Computed values

Formula; Functional; Remark; Result
CdTe:P (N_P = 10^17 cm⁻³, T_growth = 700 °C, anion share = 0.1); VASP (PBEsol); -; "log10 of the free hole concentration p in cm⁻³ 16.96; log10 of the compensating charge concentration in cm⁻³ 15.34; log10 of the solubility limit in cm⁻³ 19.23; supersaturation Δμ -0.565 eV"
diamond (C) doped with boron to 10^20.35 cm⁻³ at a growth temperature of 1700 °C; our DFT code (r²SCAN); -; "log10 of the free hole concentration p in cm⁻³ 20.35; log10 of the solubility limit in cm⁻³ 20.28; supersaturation Δμ 0.0559 eV"
crystal of GaSb with zinc doping of 10^19.95 per cm³, thermally annealed at 500 °C following 700 °C growth at anion share 0.75 under hydrogen at 10^−3 bar; HSE (33% exact exchange) defect energies in mass action; -; "log10 of the free hole concentration p in cm⁻³ 19.95; log10 of the solubility limit in cm⁻³ 20.56; supersaturation Δμ -0.371 eV"
Be/Te-codoped GaP (10% GaAs, N_Be = 10^19.6 cm⁻³, N_Te = 10^19.5 cm⁻³, T_growth = 1000 °C, anion share = 0.45); VASP (PBEsol with hybrid band edges); -; "log10 of the free hole concentration p in cm⁻³ 18.90; log10 of the solubility limit in cm⁻³ 20.26; supersaturation Δμ -0.274 eV"
WS2:Nb (17% WSe2, [Nb] = 10^20.58 cm⁻³, growth temperature 1100 °C, anion share 0.9); VASP (PBEsol with hybrid band edges); -; "log10 of the free hole concentration p in cm⁻³ 20.58; supersaturation Δμ -0.00937 eV"
CuI:S (N_S = 10^16.5 cm⁻³, T_growth = 350 °C, anion share = 0.81); VASP (PBEsol with hybrid band edges); -; "log10 of the free hole concentration p in cm⁻³ 19.22; acceptor level measured from the valence-band edge 0.327 eV; log10 of the compensating charge concentration in cm⁻³ 18.07; log10 of the solubility limit in cm⁻³ 18.57; supersaturation Δμ -0.131 eV"
ZnSe, doped with 10^17.95 cm⁻³ Li, grown at 1000 °C with anion share 1; VASP (PBEsol); -; "log10 of the free hole concentration p in cm⁻³ 18.30; log10 of the solubility limit in cm⁻³ 20.85; supersaturation Δμ -1.02 eV"
crystal of BAs with beryllium doping of 10^19.2 per cm³, thermally annealed at 900 °C following 900 °C growth at anion share 0.2 under hydrogen at 10^−2 bar; VASP (PBEsol); -; "log10 of the free hole concentration p in cm⁻³ 19.20; acceptor level measured from the valence-band edge 0.0454 eV; log10 of the solubility limit in cm⁻³ 19.87; supersaturation Δμ -0.308 eV"
niobium-doped WSe2 with a dopant concentration of 10^20.3 cm⁻³, grown at 1100 °C with anion share 0.7 and a hydrogen partial pressure of 10^−2.5 bar; our DFT code (r²SCAN); -; "log10 of the free hole concentration p in cm⁻³ 20.30; acceptor level measured from the valence-band edge 0.0823 eV; log10 of the compensating charge concentration in cm⁻³ 14.75; supersaturation Δμ -0.506 eV"
MoSe2:P (N_P = 10^17.5 cm⁻³, T_growth = 1025 °C, anion share = 0.7); our DFT code (r²SCAN); -; "log10 of the free hole concentration p in cm⁻³ 16.73; acceptor level measured from the valence-band edge 0.181 eV; log10 of the solubility limit in cm⁻³ 19.69; supersaturation Δμ -0.626 eV"
MoS2 with 5% WS2, doped with 10^20.6 cm⁻³ Nb and 10^16.3 cm⁻³ O, grown at 1100 °C with anion share 1 and 10^−4 bar of hydrogen, annealed at 675 °C; our DFT code (r²SCAN); hydrogen from H2 or its compound with the anion, whichever gives it the lower chemical potential; "log10 of the free hole concentration p in cm⁻³ 20.60; log10 of the solubility limit in cm⁻³ 20.71; supersaturation Δμ -0.0807 eV"
CuGaO2, doped with 10^20.2 cm⁻³ Mg, grown at 1100 °C with anion share 0.6 and copper share 1; our DFT code (r²SCAN); -; "log10 of the free hole concentration p in cm⁻³ 20.18; log10 of the compensating charge concentration in cm⁻³ 15.64; supersaturation Δμ -0.756 eV"
crystal of SnS with silver doping of 10^19.7 per cm³, thermally annealed at 350 °C following 500 °C growth at anion share 1 under hydrogen at 10^−4 bar; VASP (PBEsol); hydrogen from H2 or its compound with the anion, whichever gives it the lower chemical potential; "log10 of the free hole concentration p in cm⁻³ 19.86; log10 of the compensating charge concentration in cm⁻³ 15.28; log10 of the solubility limit in cm⁻³ 19.51; supersaturation Δμ 0.0403 eV"
crystal of CuGaSe2 grown at anion share 1, copper share 1 and a temperature of 490 °C, with beryllium doping of 10^19.23 per cm³; HSE with 33% exact exchange; -; "log10 of the free hole concentration p in cm⁻³ 19.22; acceptor level measured from the valence-band edge 0.0408 eV; supersaturation Δμ -0.0997 eV"
aluminum-doped 4H-SiC with a doping concentration of 10^19.65 cm⁻³, annealed at 1200 °C after growth at 2000 °C, an anion share of 0.5 and a hydrogen pressure of 10^−1 bar; VASP (PBEsol with hybrid band edges); hydrogen from H2 or its compound with the anion, whichever gives it the lower chemical potential; "log10 of the free hole concentration p in cm⁻³ 17.09; log10 of the compensating charge concentration in cm⁻³ 17.28; supersaturation Δμ -0.271 eV"
InSe, doped with 10^17.35 cm⁻³ Cd, grown at 650 °C with anion share 0.85; our DFT code (r²SCAN); -; "log10 of the free hole concentration p in cm⁻³ 17.24; log10 of the compensating charge concentration in cm⁻³ 15.32; log10 of the solubility limit in cm⁻³ 17.98; supersaturation Δμ -0.141 eV"